the monoclinic Cu₂In₂MgS₅ (20-1) surface (space group Cm) (terminated by half a plane of Cu over S and In, from the bulk band edges) was studied in HSE06 hybrid DFT, where its surface electron affinity χ equals 3.29 eV.
the triclinic O₈V₃Zn (1-10) surface (space group P1) (terminated by O over O and V, from the bulk band edges) was studied in HSE06 hybrid DFT, where its surface electron affinity χ equals 6.01 eV.
The (0001) surface of Bi6MnSe10 (space group R-3m) (ending in Se over Bi, Se, Bi, Se, Se, Bi and Se, from the bulk band edges) was studied in HSE06 hybrid DFT, where its surface electron affinity χ equals 4.88 eV.
the rhombohedral HgO₃Pb (11-20) surface (space group R-3) (5.8 Å thick layer) was studied in HSE06 hybrid DFT, where its surface electron affinity χ equals 5.89 eV.
A two-dimensional structure of AlCl₆Co was studied in r2SCAN meta-GGA, where its electron affinity χ equals 5.49 eV.
Within r²SCAN+rVV10, the orthorhombic PRbSe₆ (110) surface (space group Pca2₁) (terminated by RbSe over 2 Se, from the bulk band edges) is found to have a surface electron affinity χ of 3.27 eV.
the monoclinic OsSbTe (100) surface (space group P2₁/c) (12.1 Å thick layer) was studied in HSE06 hybrid DFT, where its surface electron affinity χ equals 4.49 eV.
the post-titanite CaGe₂O₅ (010) surface (terminated by half a plane of Ge₂O₂ over O, from the bulk band edges) was studied in r2SCAN meta-GGA, where its surface electron affinity χ equals 4.59 eV.
A two-dimensional structure of rhombohedral ordered Hf₀.₇₅Ti₀.₂₅Se₂ (space group R-3m) (2-layer) was studied in HSE06+D3, where its surface electron affinity χ equals 5.11 eV.
Within HSE06 hybrid DFT, the orthorhombic Ho₂S₄Sr (001) surface (space group Pnma) (terminated by S over S and Sr, from the bulk band edges) (remark: 4f levels left out) is found to have a surface electron affinity χ of 3.69 eV.
the monoclinic O₇Si₂SrZr (010) surface (space group P2₁/c) (terminated by SrZr over O, from the bulk band edges) was studied in r2SCAN meta-GGA, where its surface electron affinity χ equals -0.07 eV.
Within N12-SX, the (100) surface of Cs2PbF2Cl2 (space group I4/mmm) (12.2 Å film) is found to have a surface electron affinity χ of 1.14 eV.